Computed values

Compound & Space group & Method & Remark & Result \\
\hline
Sr8In3 & P-1 & r2SCAN & - & E_above_hull 2 meV atom⁻¹; cohesive energy 2.33 eV per atom; density of states at the Fermi energy 0.21 per eV per atom; band-structure Sommerfeld coefficient γ$_{band}$ 5.5 mJ/(mol K²); volumetric mass density 3.86 g/cm3 \\
Ni$_4$Rh$_5$ & I4/mmm, #139 & r2SCAN & - & E_above_hull 39 meV atom⁻¹; cohesive energy 5.05 eV per atom; density of states at the Fermi energy 0.96 per eV per atom; band-structure Sommerfeld coefficient γ$_{band}$ 20.43 mJ/(mol K²); volumetric mass density 10.96 g/cm3 \\
SrIr3 & R-3m & r2SCAN & - & E_above_hull 86 meV atom⁻¹; cohesive energy 5.99 eV per atom; density of states at the Fermi energy 0.98 per eV per atom; band-structure Sommerfeld coefficient γ$_{band}$ 9.28 mJ/(mol K²); volumetric mass density 14.82 g/cm3; energy of formation including the spin-orbit interaction -0.212 eV per atom \\
BaSrAgAu & Amm2, #38 & r2SCAN & - & E_above_hull 15 meV atom⁻¹; cohesive energy 3.06 eV per atom; density of states at the Fermi energy 0.67 per eV per atom; band-structure Sommerfeld coefficient γ$_{band}$ 6.28 mJ/(mol K²); volumetric mass density 6.72 g/cm3; energy of formation including the spin-orbit interaction -0.530 eV per atom \\
ScNiRuAl & Pmmm, #47 & r2SCAN & - & E_above_hull 8 meV atom⁻¹; cohesive energy 5.32 eV per atom; density of states at the Fermi energy 0.20 per eV per atom; band-structure Sommerfeld coefficient γ$_{band}$ 1.92 mJ/(mol K²); volumetric mass density 6.80 g/cm3 \\
CrRh5Cu2 & I4/mmm & r2SCAN & - & E_above_hull 38 meV atom⁻¹; cohesive energy 4.85 eV per atom; density of states at the Fermi energy 0.86 per eV per atom; band-structure Sommerfeld coefficient γ$_{band}$ 16.16 mJ/(mol K²); volumetric mass density 10.96 g/cm3 \\
GaCrBr2F & P4/mmm & r²SCAN+U & - & E_above_hull 107 meV atom⁻¹; density of states at the Fermi energy 0.09 per eV per atom; band-structure Sommerfeld coefficient γ$_{band}$ 1.10 mJ/(mol K²); volumetric mass density 4.35 g/cm3 \\
Pd$_6$Cu$_5$Te & Immm, #71 & r2SCAN & - & E_above_hull 23 meV atom⁻¹; cohesive energy 4.02 eV per atom; density of states at the Fermi energy 0.32 per eV per atom; band-structure Sommerfeld coefficient γ$_{band}$ 9.0 mJ/(mol K²); volumetric mass density 10.64 g/cm3; energy of formation including the spin-orbit interaction -0.153 eV per atom \\
K3Cu2CrCl9 & C2/m & r²SCAN+U & - & E_above_hull 33 meV atom⁻¹; density of states at the Fermi energy 0.06 per eV per atom; band-structure Sommerfeld coefficient γ$_{band}$ 2.0 mJ/(mol K²); volumetric mass density 2.85 g/cm3 \\
Ca$_2$Ag$_2$Si & Immm, #71 & r2SCAN & - & E_above_hull 71 meV atom⁻¹; cohesive energy 3.26 eV per atom; density of states at the Fermi energy 0.28 per eV per atom; band-structure Sommerfeld coefficient γ$_{band}$ 3.25 mJ/(mol K²); volumetric mass density 4.75 g/cm3 \\
NbWSi & Pnma, #62 & r2SCAN & - & E_above_hull 26 meV atom⁻¹; cohesive energy 6.79 eV per atom; density of states at the Fermi energy 0.56 per eV per atom; band-structure Sommerfeld coefficient γ$_{band}$ 3.96 mJ/(mol K²); volumetric mass density 10.86 g/cm3; energy of formation including the spin-orbit interaction -0.429 eV per atom \\
Y$_2$MgAg$_5$ & I4/mmm, #139 & r2SCAN & - & E_above_hull 89 meV atom⁻¹; cohesive energy 3.24 eV per atom; density of states at the Fermi energy 0.45 per eV per atom; band-structure Sommerfeld coefficient γ$_{band}$ 8.48 mJ/(mol K²); volumetric mass density 7.40 g/cm3 \\
V6FeRh & Cmmm & r2SCAN & - & E_above_hull 42 meV atom⁻¹; cohesive energy 4.95 eV per atom; density of states at the Fermi energy 0.68 per eV per atom; band-structure Sommerfeld coefficient γ$_{band}$ 12.88 mJ/(mol K²); volumetric mass density 7.44 g/cm3 \\
Ba$_6$Au$_3$P & P2$_1$/c, #14 & r2SCAN & - & E_above_hull 61 meV atom⁻¹; cohesive energy 3.33 eV per atom; density of states at the Fermi energy 0.64 per eV per atom; band-structure Sommerfeld coefficient γ$_{band}$ 15.0 mJ/(mol K²); volumetric mass density 5.77 g/cm3; energy of formation including the spin-orbit interaction -0.737 eV per atom \\
YAgO & Cmce & r2SCAN & - & E_above_hull 60 meV atom⁻¹; cohesive energy 5.48 eV per atom; density of states at the Fermi energy 0.35 per eV per atom; band-structure Sommerfeld coefficient γ$_{band}$ 2.46 mJ/(mol K²); volumetric mass density 6.41 g/cm3 \\
PtAu$_2$Ga$_6$ & Immm, #71 & r2SCAN & - & E_above_hull 0.0 meV atom⁻¹; cohesive energy 3.65 eV per atom; density of states at the Fermi energy 0.38 per eV per atom; band-structure Sommerfeld coefficient γ$_{band}$ 8.01 mJ/(mol K²); volumetric mass density 10.12 g/cm3; energy of formation including the spin-orbit interaction -0.386 eV per atom \\
NbRuB$_3$ & Cmcm, #63 & r2SCAN & - & E_above_hull 0.0 meV atom⁻¹; cohesive energy 6.86 eV per atom; density of states at the Fermi energy 0.36 per eV per atom; band-structure Sommerfeld coefficient γ$_{band}$ 4.25 mJ/(mol K²); volumetric mass density 7.98 g/cm3 \\
Sc$_3$CSe & P2$_1$/m, #11 & r2SCAN & - & E_above_hull 74 meV atom⁻¹; cohesive energy 5.49 eV per atom; density of states at the Fermi energy 0.45 per eV per atom; band-structure Sommerfeld coefficient γ$_{band}$ 5.30 mJ/(mol K²); volumetric mass density 4.10 g/cm3 \\
SmPdPb & P-62m & r2SCAN & 4f levels left out & E_above_hull 0.0 meV atom⁻¹; density of states at the Fermi energy 0.39 per eV per atom; band-structure Sommerfeld coefficient γ$_{band}$ 2.73 mJ/(mol K²); volumetric mass density 10.97 g/cm3; energy of formation including the spin-orbit interaction -0.827 eV per atom \\
ScNi$_2$Al & P6$_3$/mmc, #194 & r2SCAN & - & E_above_hull 80 meV atom⁻¹; cohesive energy 4.77 eV per atom; density of states at the Fermi energy 0.77 per eV per atom; band-structure Sommerfeld coefficient γ$_{band}$ 7.32 mJ/(mol K²); volumetric mass density 5.55 g/cm3 \\
Mg$_3$Cu$_{13}$ & P4mm, #99 & r2SCAN & - & E_above_hull 49 meV atom⁻¹; cohesive energy 3.51 eV per atom; density of states at the Fermi energy 0.25 per eV per atom; band-structure Sommerfeld coefficient γ$_{band}$ 9.4 mJ/(mol K²); volumetric mass density 7.45 g/cm3 \\
Sc$_3$InO & Pmmm, #47 & r2SCAN & - & E_above_hull 71 meV atom⁻¹; cohesive energy 5.00 eV per atom; density of states at the Fermi energy 0.58 per eV per atom; band-structure Sommerfeld coefficient γ$_{band}$ 6.80 mJ/(mol K²); volumetric mass density 4.90 g/cm3 \\
YIrSi$_2$ & Cmcm, #63 & r2SCAN & - & E_above_hull 25 meV atom⁻¹; cohesive energy 6.15 eV per atom; density of states at the Fermi energy 0.40 per eV per atom; band-structure Sommerfeld coefficient γ$_{band}$ 3.76 mJ/(mol K²); volumetric mass density 7.83 g/cm3; energy of formation including the spin-orbit interaction -1.000 eV per atom \\
RbPtNpS$_3$ & Cmcm, #63 & r²SCAN+rVV10 & - & E_above_hull 92 meV atom⁻¹; cohesive energy 4.88 eV per atom; density of states at the Fermi energy 0.28 per eV per atom; band-structure Sommerfeld coefficient γ$_{band}$ 3.90 mJ/(mol K²); volumetric mass density 7.02 g/cm3; energy of formation including the spin-orbit interaction -1.352 eV per atom \\
Cu4ZnGe & Cmcm & r2SCAN & - & E_above_hull 102 meV atom⁻¹; cohesive energy 3.44 eV per atom; density of states at the Fermi energy 0.35 per eV per atom; band-structure Sommerfeld coefficient γ$_{band}$ 4.98 mJ/(mol K²); volumetric mass density 8.20 g/cm3 \\
SmCo₃B₂ & P6/mmm & r2SCAN & - & E_above_hull 55 meV atom⁻¹; density of states at the Fermi energy 0.34 per eV per atom; band-structure Sommerfeld coefficient γ$_{band}$ 4.80 mJ/(mol K²); volumetric mass density 8.78 g/cm3; total mag. moment w/o 4f contribution 0.00 μB per formula unit \\
SrLa2P & R-3m & r²SCAN+rVV10 & - & E_above_hull 70 meV atom⁻¹; cohesive energy 4.33 eV per atom; density of states at the Fermi energy 1.18 per eV per atom; band-structure Sommerfeld coefficient γ$_{band}$ 11.12 mJ/(mol K²); volumetric mass density 4.16 g/cm3 \\
Y$_3$CrAl$_3$Ge$_2$ & P$\bar{6}$2m, #189 & r2SCAN & - & E_above_hull 0.0 meV atom⁻¹; cohesive energy 4.51 eV per atom; density of states at the Fermi energy 0.21 per eV per atom; band-structure Sommerfeld coefficient γ$_{band}$ 4.59 mJ/(mol K²); volumetric mass density 5.02 g/cm3 \\
WCoPt$_6$ & C2/m, #12 & r2SCAN & - & E_above_hull 15 meV atom⁻¹; cohesive energy 6.06 eV per atom; density of states at the Fermi energy 0.62 per eV per atom; band-structure Sommerfeld coefficient γ$_{band}$ 11.68 mJ/(mol K²); volumetric mass density 19.71 g/cm3; energy of formation including the spin-orbit interaction -0.192 eV per atom \\
Sc$_2$ZnGa$_2$ & C2/m, #12 & r2SCAN & - & E_above_hull 32 meV atom⁻¹; cohesive energy 3.65 eV per atom; density of states at the Fermi energy 0.43 per eV per atom; band-structure Sommerfeld coefficient γ$_{band}$ 5.10 mJ/(mol K²); volumetric mass density 5.33 g/cm3 \\
Y$_2$TaPt$_4$Si$_3$ & P$\bar{4}$m2, #115 & r2SCAN & - & E_above_hull 61 meV atom⁻¹; cohesive energy 6.37 eV per atom; density of states at the Fermi energy 0.49 per eV per atom; band-structure Sommerfeld coefficient γ$_{band}$ 11.6 mJ/(mol K²); volumetric mass density 11.35 g/cm3; energy of formation including the spin-orbit interaction -1.076 eV per atom \\
Sr$_2$ZnGe$_3$ & P6$_3$/mmc, #194 & r2SCAN & - & E_above_hull 3 meV atom⁻¹; cohesive energy 3.38 eV per atom; density of states at the Fermi energy 0.09 per eV per atom; band-structure Sommerfeld coefficient γ$_{band}$ 1.32 mJ/(mol K²); volumetric mass density 5.11 g/cm3 \\